| formula | symmetry | theory | remark | result |
|---|---|---|---|---|
| trigonal PbMn2O6 | P-31m | DFT-PBEsol | not the ground state | density of states within about 0.4 eV of the Fermi level 0.355 states/eV per atom; spin polarisation near the Fermi level 58.65 %; largest spin moment on one atom 2.340 μB |
| trigonal Ti3S4Se2 | P3m1 | HSEsol | - | density of states within about 0.4 eV of the Fermi level 0.131 states/eV per atom |